When Ga2Ge3Bi5 [Pm] is calculated with r2SCAN+rVV10, the cell volume V (80 atoms) is 2306 Å³.
When CrCl3 [P63/mcm] is calculated with r2SCAN+U+rVV10, the unit cell volume is 187.3 Å³ and the number of formula units Z is 2.
We ran DFT-PBEsol on Ti2Te3 [C2/m] and found that its cell volume V (Z = 4) is 467.2 Å³.
We ran MS1 on zircon-type HfSiO4 and found that its unit cell volume is 257.9 Å³ and its number of formula units Z is 4.
We ran r2SCAN+U on CsCrS2O8 [C2/m] and found that its unit cell volume (24 atoms) is 362.2 Å³.
We ran MACE-MPA-0 (machine-learned potential) on ordered Hf0.5Zr0.5Si0.5Ge0.5O4 [Cm] and found that its cell volume (24 atoms) is 290.5 Å³.
When HgPbMg2Te4 [P3m1] is calculated with r2SCAN+rVV10, the unit cell volume is 293.2 Å³ and the number of formula units Z is 1.
We ran DFT-PBEsol on Ag4SbBi [F-43m] and found that its unit-cell volume (Z = 4) is 490.2 Å³ and its volume per atom is 20.43 Å³.
We ran DFT-r2SCAN on MnCaO2 [R-3m] and found that its conventional cell volume (hexagonal axes) is 146.0 Å³ and its number of formula units Z is 3.
When Y2CBr [P63/mmc] is calculated with DFT-r2SCAN, the unit-cell volume is 166.2 Å³, the number of atoms in the cell is 8 and the volume per atom is 20.78 Å³.
We ran DFT-HSE06 on ordered Ba0.75Ca0.25Se [Cmmm] and found that its unit-cell volume is 542.4 Å³ and its number of atoms in the cell is 16.
We ran DFT-r2SCAN on PtSb [Fm-3m] and found that its volume of the conventional unit cell is 166.5 Å³ and its number of formula units Z is 4.
When ordered Hf0.5Ti0.5O2 [P-3m1] is calculated with SevenNet-0 (machine-learned potential), the unit-cell volume (24 atoms) is 657.6 Å³.
We ran DFT-r2SCAN on BiIn5Ca2 [Pbam] and found that its conventional cell volume (16 atoms) is 428.5 Å³.
When ScPoBr [Pmmn] is calculated with BEEF-vdW, the unit cell volume (6 atoms) is 207.0 Å³ and the volume per atom is 34.50 Å³.
When Pt4Ta [I4/m] is calculated with MS0, the volume of the unit cell (Z = 2) is 150.9 Å³.
We ran DFT-r2SCAN on Na2ClF [P4/nmm] and found that its unit cell volume is 144.5 Å³, its number of formula units Z is 2 and its volume per atom is 18.06 Å³.
We ran DFT-r2SCAN on PdMnLiSi [F-43m] and found that its unit cell volume is 212.2 Å³ and its number of atoms in the cell is 16.
When ReLi2Br4Cl2 [P-1] is calculated with rVV10 (remark: not the ground state), the unit cell volume is 219.1 Å³, the number of formula units Z is 1 and the volume per atom is 24.34 Å³.
We ran PET-MAD-S 1.6 (machine-learned potential) on HgPb2STe2 [P3m1] and found that its unit cell volume is 236.2 Å³, its number of formula units Z is 1 and its volume per atom is 39.36 Å³.
We ran PET-OMat-S (machine-learned potential) on Mg2Hg5STe6 [R3m] and found that its volume of the unit cell (hexagonal axes) is 1456 Å³ and its number of formula units Z is 3.
We ran r2SCAN+SOC on La3Te2S [P-3m1] and found that its unit cell volume is 186.9 Å³ and its number of formula units Z is 1.
We ran SevenNet-0+D3(BJ) (machine-learned potential) on ZrTeSe4 [P2/m] and found that its unit-cell volume is 153.5 Å³ and its number of atoms in the cell is 6.
When Ga2Co2S5 [P63/mmc] is calculated with r2SCAN+rVV10, the volume of the unit cell (18 atoms) is 315.6 Å³.